Simulation summary

Crystal & Symmetry & Theory & Remark & Result \\
\hline
KNaZn2F6 & Fm-3m & PET-OMAD-S (machine-learned potential) & - & unit cell volume (40 atoms) 521.3 Å³ \\
TiCuIn & P6$_3$/mmc, No. 194 & SCAN+rVV10 & - & volume of the unit cell 97.03 Å³; number of formula units Z 2; volume per atom 16.17 Å³ \\
Tl$_2$Mo$_7$O$_{22}$ & C2/c, No. 15 & r2SCAN meta-GGA & - & volume of the conventional unit cell 1862 Å³; number of atoms in the cell 124; volume per atom 15.02 Å³ \\
γ2-Mn$_5$Al$_8$ & R3m, No. 160 & r2SCAN meta-GGA & - & volume of the conventional unit cell (hexagonal axes, 78 atoms) 1129 Å³ \\
Li$_2$TiBr$_6$ & P$\bar{3}$1m, No. 162 & rev-vdW-DF2 & - & cell volume (Z = 1) 226.7 Å³; volume per atom 25.19 Å³ \\
NbWS4 & C2/m & r2SCAN+rVV10 & - & cell volume 452.6 Å³; number of atoms in the cell 24; volume per atom 18.86 Å³ \\
TaInS2 & P-6m2 & MACE-MPA-0 (machine-learned potential) & - & conventional cell volume 87.18 Å³; number of atoms in the cell 4 \\
Li$_6$H$_2$ClF$_3$ & Cm, No. 8 & HSE06 hybrid DFT & - & volume of the conventional unit cell 243.6 Å³; number of formula units Z 2; volume per atom 10.15 Å³ \\
MgYPdAu & F$\bar{4}$3m, No. 216 & SG4 & - & conventional cell volume (16 atoms) 307.6 Å³ \\
Bi$_2$Ga$_2$Te$_5$ & P$\bar{3}$m1, No. 164 & r2SCAN+D4 & - & conventional cell volume 300.4 Å³; number of formula units Z 1 \\
CdAlPSe & R3m, No. 160 & r2SCAN meta-GGA & - & volume of the conventional unit cell (hexagonal axes) 287.3 Å³; number of atoms in the cell 12 \\
HgZnF4 & I41/amd & PET-OMat-S+D3(BJ) (machine-learned potential) & - & unit cell volume (24 atoms) 305.1 Å³ \\
In$_4$N$_3$P & I$\bar{4}$2m, No. 121 & r2SCAN meta-GGA & - & cell volume V 284.5 Å³; number of atoms in the cell 16 \\
Sn$_2$CGe & Fmm2, No. 42 & SevenNet-0 (machine-learned potential) & - & cell volume V 432.4 Å³; number of formula units Z 4; volume per atom 27.02 Å³ \\
C15 ZrV2 & Fd-3m & GGA-PBEsol & - & volume of the unit cell (24 atoms) 381.7 Å³ \\
TiBr$_2$Cl & Amm2, No. 38 & r2SCAN+D3(BJ) & - & unit cell volume 427.0 Å³; number of atoms in the cell 16 \\
chalcopyrite ZnGeAs2 & I-42d & MACE-MPA-0+D3(BJ) (machine-learned potential) & - & volume of the unit cell 361.5 Å³; number of formula units Z 4; volume per atom 22.59 Å³ \\
Ga8P3NAs4 & R3m & GGA-PBEsol & - & conventional cell volume (hexagonal axes, Z = 3) 964.4 Å³ \\
GdEuP6 & C2/m & PBE+U & - & conventional cell volume (Z = 4) 659.2 Å³; volume per atom 20.60 Å³ \\
BaSr$_2$Te$_4$ & Immm, No. 71 & r2SCAN+rVV10 & - & volume of the unit cell (Z = 2) 550.2 Å³ \\
NiMoF$_6$ & R$\bar{3}$, No. 148 & DFT-LDA & doubtful: it relaxed to a cell whose proportions differ from the given one's by over 8% & conventional cell volume (hexagonal axes) 264.5 Å³; number of formula units Z 3 \\
pyrochlore lutetium hafnate & Fd$\bar{3}$m, No. 227 & GGA-PBE & - & conventional cell volume 1122 Å³; number of formula units Z 8 \\
MgZnS2 & P-4m2 & MACE-MPA-0 (machine-learned potential) & - & unit cell volume 86.64 Å³; number of formula units Z 1; volume per atom 21.66 Å³ \\
Nb$_2$MoReSe$_8$ & P3m1, No. 156 & rVV10 & - & unit-cell volume (12 atoms) 265.8 Å³ \\